First-principles data

Within PBE, Os2Si2Y (I4/mmm, No. 139) is found to have a unit cell volume of 168.6 Å³, a number of formula units Z of 2 and a volume per atom of 16.86 Å³.
ordered Ta0.5Nb0.5Sb (Imm2, No. 44) was studied in PBEsol, where its unit cell volume (8 atoms) equals 165.0 Å³ and its volume per atom equals 20.62 Å³.
CuInTe2 (P-4m2) was studied in PET-OMat-S+D3(BJ) (machine-learned potential), where its unit cell volume equals 106.6 Å³, its number of atoms in the cell equals 4 and its volume per atom equals 26.66 Å³.
NiAs-type TiAs (P63/mmc) was studied in PBEsol, where its unit cell volume (4 atoms) equals 68.55 Å³.
Within HSE06+D3, O3SeSr (Pnma, No. 62) is found to have a unit cell volume (20 atoms) of 296.0 Å³.
NiSnTe2 (R-3m, No. 166) was studied in vdW-DF, where its unit cell volume (hexagonal axes, Z = 3) equals 323.9 Å³.
CdGeO4Pb (Pmc2_1, No. 26) was studied in HSEsol+SOC, where its unit cell volume equals 188.5 Å³ and its number of formula units Z equals 2.
Na3Pa2Se6Zr (C2/m, No. 12) was studied in r2SCAN, where its unit cell volume equals 600.0 Å³, its number of atoms in the cell equals 24 and its volume per atom equals 25.00 Å³.
Ag3Ir5S9 (C2/m, No. 12) was studied in HSE06, where its unit cell volume equals 1285 Å³ and its number of atoms in the cell equals 68.
La7Sr (Immm, No. 71) was studied in r2SCAN, where its unit cell volume (16 atoms) equals 631.9 Å³.
Lu3S4 (Pm-3m, No. 221) was studied in PBE, where its unit cell volume equals 153.9 Å³ and its number of atoms in the cell equals 7.
Bi8O48RhSc7Sr16 (P-1, No. 2) was studied in r2SCANh, where its unit cell volume (Z = 1) equals 1090 Å³.
MgPbSSe (P1, No. 1) was studied in PET-MAD-S 1.6 (machine-learned potential), where its unit cell volume (Z = 2) equals 213.1 Å³.
O2Sc3Se10Ta3 (P-1, No. 2) was studied in r2SCAN+rVV10, where its unit cell volume equals 813.6 Å³ and its number of formula units Z equals 2.
MoO6W (Pmn2_1, No. 31) was studied in BEEF-vdW, where its unit cell volume equals 228.8 Å³, its number of formula units Z equals 2 and its volume per atom equals 14.30 Å³.
Within PBE, In2Te5 (I4/m) is found to have a unit cell volume of 514.4 Å³, a number of atoms in the cell of 14 and a volume per atom of 36.74 Å³.